According to r2SCAN + SOC, Cu3AuS2 in P1, #1 (remark: The undoped crystal's own electrons and holes change the coefficient by 10 μV/K or more up to 10¹⁸ per cm³ at 600 K and up to 10¹⁹ at 900 K, and the second set's often at heavier doping and lower temperature too. Those values, of which some even have their sign reversed, hang on the gap, and on giving electrons and holes the same relaxation time. r2SCAN usually makes a gap too narrow. HSE06 gives these bands a gap of 1.12 eV) has an undoped Seebeck coefficient at 300 K in the density-of-states scattering model of -144 μV K⁻¹, an undoped Seebeck coefficient at 600 K in the density-of-states scattering model of -112 μV K⁻¹ and an undoped Seebeck coefficient at 900 K in the density-of-states scattering model of -128 μV K⁻¹.
At the HSE06 + SOC level, Cu2InAlTe4 in I-42m shows an undoped Seebeck coefficient at 600 K in the density-of-states scattering model of -609 μV K⁻¹ and an undoped Seebeck coefficient at 900 K in the density-of-states scattering model of -416 μV K⁻¹.
According to r2SCAN + SOC, Sn5Se7 in C2/m (remark: The undoped crystal's own electrons and holes change the coefficient by 10 μV/K or more up to 10²⁰ per cm³ at 300 K, up to 10²¹ at 600 K and up to 10²¹ at 900 K, and the second set's often at heavier doping and lower temperature too. Those values, of which some even have their sign reversed, hang on the overlap, and on giving electrons and holes the same relaxation time. r2SCAN can close a real gap. HSE06 gives these bands no gap) has an undoped Seebeck coefficient at 300 K in the density-of-states scattering model of 23 μV K⁻¹, an undoped Seebeck coefficient at 600 K in the density-of-states scattering model of 34 μV K⁻¹ and an undoped Seebeck coefficient at 900 K in the density-of-states scattering model of 42 μV K⁻¹.
According to HSE06 + SOC, Na3As in P6_3/mmc, #194 has an undoped Seebeck coefficient at 600 K in the density-of-states scattering model of -514 μV K⁻¹ and an undoped Seebeck coefficient at 900 K in the density-of-states scattering model of -321 μV K⁻¹.
At the HSE06 + SOC level, In3AsS3 in Cm shows an undoped Seebeck coefficient at 900 K in the density-of-states scattering model of -675 μV K⁻¹.
According to r2SCAN + SOC, Ag4ZrSe4 in I-42m, #121 has an undoped Seebeck coefficient at 900 K in the density-of-states scattering model of -750 μV K⁻¹.
According to r2SCAN + SOC, Cu2HgSiTe2Se2 in C2, #5 (remark: The undoped crystal's own electrons and holes change the coefficient by 10 μV/K or more up to 10¹⁹ per cm³ at 600 K and up to 10²⁰ at 900 K, and the second set's often at heavier doping and lower temperature too. Those values, of which some even have their sign reversed, hang on the gap, and on giving electrons and holes the same relaxation time. r2SCAN usually makes a gap too narrow. HSE06 gives these bands a gap of 0.76 eV) has an undoped Seebeck coefficient at 300 K in the density-of-states scattering model of -318 μV K⁻¹, an undoped Seebeck coefficient at 600 K in the density-of-states scattering model of -166 μV K⁻¹ and an undoped Seebeck coefficient at 900 K in the density-of-states scattering model of -120 μV K⁻¹.
At the HSE06 + SOC level, gamma-MnP4 shows an undoped Seebeck coefficient at 900 K in the density-of-states scattering model of 553 μV K⁻¹.
At the HSE06 + SOC level, Li2IrIn in F-43m, #216 shows an undoped Seebeck coefficient at 300 K in the density-of-states scattering model of -7 μV K⁻¹, an undoped Seebeck coefficient at 600 K in the density-of-states scattering model of -12 μV K⁻¹ and an undoped Seebeck coefficient at 900 K in the density-of-states scattering model of -16 μV K⁻¹.
At the r2SCAN + SOC level, BaAu2S2 in I4_1/amd, #141 shows an undoped Seebeck coefficient at 900 K in the density-of-states scattering model of -865 μV K⁻¹.
At the HSE06 + SOC level, CoSb2-type IrN2 shows an undoped Seebeck coefficient at 600 K in the density-of-states scattering model of 846 μV K⁻¹ and an undoped Seebeck coefficient at 900 K in the density-of-states scattering model of 558 μV K⁻¹.
At the r2SCAN + SOC level, ScGeSe3 in Cmc2_1, #36 (remark: The undoped crystal's own electrons and holes change the coefficient by 10 μV/K or more up to 10²¹ per cm³ at 300 K, up to 10²¹ at 600 K and up to 10²¹ at 900 K, and the second set's often at heavier doping and lower temperature too. Those values, of which some even have their sign reversed, hang on the overlap, and on giving electrons and holes the same relaxation time. r2SCAN can close a real gap. HSE06 gives these bands no gap) shows an undoped Seebeck coefficient at 300 K in the density-of-states scattering model of -2 μV K⁻¹, an undoped Seebeck coefficient at 600 K in the density-of-states scattering model of -8 μV K⁻¹ and an undoped Seebeck coefficient at 900 K in the density-of-states scattering model of -13 μV K⁻¹.
According to HSE06 + SOC, AsTeSe2 in P1 has an undoped Seebeck coefficient at 900 K in the density-of-states scattering model of -43 μV K⁻¹.
According to r2SCAN + SOC, C6H4Cu2N4S2 in P21/c (remark: The undoped crystal's own electrons and holes change the coefficient by 10 μV/K or more up to 10¹⁹ per cm³ at 900 K, and the second set's often at heavier doping and lower temperature too. Those values hang on the gap, and on giving electrons and holes the same relaxation time. r2SCAN usually makes a gap too narrow. HSE06 gives these bands a gap of 2.05 eV) has an undoped Seebeck coefficient at 600 K in the density-of-states scattering model of 722 μV K⁻¹ and an undoped Seebeck coefficient at 900 K in the density-of-states scattering model of 504 μV K⁻¹.
According to HSE06 + SOC, CuBe2GaTe4 in I-42m has an undoped Seebeck coefficient at 900 K in the density-of-states scattering model of -296 μV K⁻¹.
At the r2SCAN + SOC level, Ir4Si5 in P2_1/m, #11 (remark: The undoped crystal's own electrons and holes change the coefficient by 10 μV/K or more up to 10²¹ per cm³ at 300 K, up to 10²¹ at 600 K and up to 10²¹ at 900 K, and the second set's often at heavier doping and lower temperature too. Those values, of which some even have their sign reversed, hang on the overlap, and on giving electrons and holes the same relaxation time. HSE06 gives these bands no gap) shows an undoped Seebeck coefficient at 300 K in the density-of-states scattering model of -8 μV K⁻¹, an undoped Seebeck coefficient at 600 K in the density-of-states scattering model of -16 μV K⁻¹ and an undoped Seebeck coefficient at 900 K in the density-of-states scattering model of -23 μV K⁻¹.
At the r2SCAN + SOC level, BaLaAuSe2S in Cmcm, #63 shows an undoped Seebeck coefficient at 900 K in the density-of-states scattering model of -94 μV K⁻¹.
According to r2SCAN + SOC, alpha-YSF has an undoped Seebeck coefficient at 900 K in the density-of-states scattering model of -952 μV K⁻¹.
At the r2SCAN + SOC level, TaPtAl in F-43m, #216 (remark: The undoped crystal's own electrons and holes change the coefficient by 10 μV/K or more up to 10¹⁸ per cm³ at 600 K and up to 10¹⁹ at 900 K, and the second set's often at heavier doping and lower temperature too. Those values hang on the gap, and on giving electrons and holes the same relaxation time. HSE06 gives these bands a gap of 1.12 eV) shows an undoped Seebeck coefficient at 600 K in the density-of-states scattering model of -514 μV K⁻¹ and an undoped Seebeck coefficient at 900 K in the density-of-states scattering model of -347 μV K⁻¹.
At the r2SCAN + SOC level, SrAgSF in P4/nmm shows an undoped Seebeck coefficient at 900 K in the density-of-states scattering model of -917 μV K⁻¹.
According to r2SCAN + SOC, BaCaMgBi2 in Cmc2_1, #36 (remark: The undoped crystal's own electrons and holes change the coefficient by 10 μV/K or more up to 10¹⁸ per cm³ at 300 K, up to 10¹⁹ at 600 K and up to 10²⁰ at 900 K, and the second set's often at heavier doping and lower temperature too. Those values, of which some even have their sign reversed, hang on the gap, and on giving electrons and holes the same relaxation time. r2SCAN usually makes a gap too narrow. HSE06 gives these bands a gap of 0.11 eV) has an undoped Seebeck coefficient at 300 K in the density-of-states scattering model of 115 μV K⁻¹, an undoped Seebeck coefficient at 600 K in the density-of-states scattering model of 54 μV K⁻¹ and an undoped Seebeck coefficient at 900 K in the density-of-states scattering model of 27 μV K⁻¹.
According to r2SCAN + SOC, Ge3As2P in C2/m, #12 (remark: The undoped crystal's own electrons and holes change the coefficient by 10 μV/K or more up to 10¹⁸ per cm³ at 600 K and up to 10¹⁹ at 900 K, and the second set's often at heavier doping and lower temperature too. Those values hang on the gap, and on giving electrons and holes the same relaxation time. r2SCAN usually makes a gap too narrow. HSE06 gives these bands a gap of 0.98 eV) has an undoped Seebeck coefficient at 600 K in the density-of-states scattering model of 196 μV K⁻¹ and an undoped Seebeck coefficient at 900 K in the density-of-states scattering model of 200 μV K⁻¹.
At the r2SCAN + SOC level, AgCuS in Pnma, #62 (remark: The undoped crystal's own electrons and holes change the coefficient by 10 μV/K or more up to 10¹⁸ per cm³ at 600 K and up to 10¹⁹ at 900 K, and the second set's often at heavier doping and lower temperature too. Those values, of which some even have their sign reversed, hang on the gap, and on giving electrons and holes the same relaxation time. r2SCAN usually makes a gap too narrow) shows an undoped Seebeck coefficient at 300 K in the density-of-states scattering model of 395 μV K⁻¹ and an undoped Seebeck coefficient at 600 K in the density-of-states scattering model of 60 μV K⁻¹.
According to r2SCAN + SOC, Mg2Rh5GeB2 in P4/mbm, #127 (remark: The undoped crystal's own electrons and holes change the coefficient by 10 μV/K or more up to 10²⁰ per cm³ at 300 K, up to 10²⁰ at 600 K and up to 10²¹ at 900 K, and the second set's often at heavier doping and lower temperature too. Those values hang on the overlap, and on giving electrons and holes the same relaxation time. r2SCAN can close a real gap) has an undoped Seebeck coefficient at 300 K in the density-of-states scattering model of 9 μV K⁻¹, an undoped Seebeck coefficient at 600 K in the density-of-states scattering model of 25 μV K⁻¹ and an undoped Seebeck coefficient at 900 K in the density-of-states scattering model of 33 μV K⁻¹.